formula & symmetry & theory & remark & result \\
\hline
Cs2OsBr6 & Fm-3m & DFT-LDA & - & unit cell volume 1079 Å³; number of formula units Z 4 \\
NbCu3 & I4/mmm & GGA-PBEsol & - & unit cell volume (8 atoms) 103.1 Å³ \\
BaP₃Pd₅ & Cmcm, orthorhombic & r²SCAN & - & unit cell volume 629.6 Å³; number of formula units Z 4; volume per atom 17.49 Å³ \\
Ge₂La & I4/mmm, tetragonal & PET-OMat-S (machine-learned potential) & - & unit cell volume 160.9 Å³; number of formula units Z 2; volume per atom 26.82 Å³ \\
MgO₆Si₂Zn & R3, rhombohedral & GGA-PBEsol & - & unit cell volume (hexagonal axes) 267.7 Å³; number of formula units Z 3 \\
NbMo & Cmmm & PET-OMAD-S (machine-learned potential) & - & unit cell volume 65.24 Å³; number of formula units Z 2; volume per atom 16.31 Å³ \\
P₄Zn & P2₁/c, monoclinic & LAK & - & unit cell volume 192.3 Å³; number of formula units Z 2; volume per atom 19.23 Å³ \\
GeO₆PbTe & P312, trigonal & r²SCAN & - & unit cell volume 123.5 Å³; number of formula units Z 1 \\
BaAl2S4 & I422 & PET-MAD-S 1.6 (machine-learned potential) & - & unit cell volume 361.0 Å³; number of atoms in the cell 14 \\
GeSi & Pmma, orthorhombic & BLYP & - & unit cell volume 92.84 Å³; number of formula units Z 2 \\
CuNiO₈S₂ & P2₁/c, monoclinic & r²SCAN+U & - & unit cell volume 270.2 Å³; number of formula units Z 2 \\
HgN₂Ti₂ & P4mm, tetragonal & GGA-PBEsol & doubtful: it relaxed to a cell whose proportions differ from the given one's by over 8% & unit cell volume 77.90 Å³; number of formula units Z 1 \\
Au₃FrS₂ & P3̄m1, trigonal & r²SCAN & - & unit cell volume (Z = 1) 185.3 Å³ \\
AlCNTi₃ MAX phase & P3̄m1, trigonal & r²SCAN & - & unit cell volume (Z = 2) 147.4 Å³ \\
CaMg₁₇Y & R3m, rhombohedral & r²SCAN & - & unit cell volume (hexagonal axes, Z = 3) 1390 Å³; volume per atom 24.39 Å³ \\
Ag₂Al₄CuPt & P3m1, trigonal & PET-OMat-S (machine-learned potential) & - & unit cell volume 129.6 Å³; number of formula units Z 1 \\
Ag₂K₂SeTe & P6̄m2, hexagonal & r²SCAN & - & unit cell volume 177.2 Å³; number of atoms in the cell 6 \\
Cd₅S₃SeTe & R3m, rhombohedral & GGA-PBEsol & - & unit cell volume (hexagonal axes) 813.0 Å³; number of formula units Z 3 \\
BaLaSi₂ & Cmcm, orthorhombic & r²SCAN & - & unit cell volume (Z = 4) 467.9 Å³ \\
Li2CuP & P63/mmc & r²SCAN+rVV10 & - & unit cell volume (Z = 2) 105.8 Å³ \\
In₃Na₂ScTe₆ & P3̄m1, trigonal & r²SCAN+rVV10 & - & unit cell volume 350.4 Å³; number of formula units Z 1 \\
O₆PbPt₂Sr & P6̄m2, hexagonal & MACE-MPA-0 (machine-learned potential) & - & unit cell volume 147.8 Å³; number of formula units Z 1; volume per atom 14.78 Å³ \\
MgTiRhIn & F-43m & HSE & - & unit cell volume 262.7 Å³; number of formula units Z 4 \\
F₈S & C2/c, monoclinic & r²SCAN+rVV10 & - & unit cell volume 900.0 Å³; number of formula units Z 8; volume per atom 12.50 Å³ \\
N₃Nb₂Ti & I4/mmm, tetragonal & GGA-PBE & - & unit cell volume (Z = 2) 125.0 Å³ \\
AuGe₂RhS₆ & Pc, monoclinic & r²SCAN+rVV10 & - & unit cell volume (Z = 8) 1674 Å³ \\
Sr2ZrTeO6 & C2/m & r²SCAN & - & unit cell volume 288.8 Å³; number of atoms in the cell 20; volume per atom 14.44 Å³ \\
Ga₂GeS₆Sn & Fdd2, orthorhombic & rev-vdW-DF2 & - & unit cell volume 3813 Å³; number of formula units Z 16 \\
Al₃As₅GaIn & Imm2, orthorhombic & DFT-LDA & - & unit cell volume 465.5 Å³; number of formula units Z 2 \\
CrCu₂Pd & P4/mmm, tetragonal & r²SCAN & - & unit cell volume (4 atoms) 53.04 Å³; volume per atom 13.26 Å³ \\
AuCs & P6₃/mmc, hexagonal & r²SCAN & - & unit cell volume (Z = 2) 161.7 Å³ \\
IrNi₃Si₅V₃ & R3m, rhombohedral & MACE-MPA-0 (machine-learned potential) & - & unit cell volume (hexagonal axes, 36 atoms) 510.3 Å³; volume per atom 14.18 Å³ \\